With PBEsol, we obtain for CaMg3Pd2 (space group P6/mmm) (wavelength: 532, thickness: 10) a least plasma energy over polarisations of 4.98 eV, a ratio of the second-greatest to the greatest of the three principal plasma energies of 0.71, a reflectance at 532 nm of 65 %, a plasmonic quality −ε1/ε2 at 532 nm of 1.44, a lightness L* of 87 and a redness a* of 2.